Computed values

| formula | symmetry | theory | result |
|---|---|---|---|
| LiCaAs | #62 | HSE06 | Heyd–Scuseria–Ernzerhof (HSE06) bulk modulus B 45 GPa; modulus of rigidity from HSE06 36 GPa; E (HSE06) 85 GPa |
| Co3CuNi4 | #8 | PBEsol | mean atomic volume 10.5 Å³ per atom |
| YRhPdSi2 | I-4m2 | r2SCAN | hyperbolic spectral bandwidth Δ(ħω) 0.00 eV; mean imaginary part of the interband dielectric function from 800 to 2500 nm 37 |
| NiRh4Bi5 | #194 | r2SCAN+rVV10 | magnetization M 0.00 μ_B/atom |
| SrCaNCl | R-3m | HSE06 | lowest optical-branch frequency at the BZ center (negative for an imaginary mode) 51.26 cm-1 |
| Mo2SiO7 | #5 | r2SCAN+rVV10 | mass density 4.59 g/cm3; formation energy ΔEcp relative to the most competing phases 57 meV/atom; crystal binding energy relative to isolated atoms 6.03 eV per atom; Fermi-level density of states 0.26 per eV per atom |
| CaRuIr2Ga4 | #166 | r2SCAN | shear modulus G 59.9 GPa; elastic modulus 153 GPa; Poisson ratio 0.27; mass density 9.98 g/cm3; bulk modulus 102 GPa; universal anisotropy index A^U 1.4 |
| Cs4Au2AsP | #38 | rSCAN | hole effective mass (harmonic mean over directions) 0.882 m_0 |